Simulation summary

Compound & Symmetry & Method & Result \\
\hline
trigonal Sn$_2$Si$_4$C$_3$Ge$_3$ & P3m1, #156 & rev-vdW-DF2 & unit cell volume (12 atoms) 210.1 Å³ \\
triclinic B$_2$TeO$_6$ & P$\bar{1}$, #2 & r²SCAN+rVV10 & cell volume 94.95 Å³; number of formula units Z 1 \\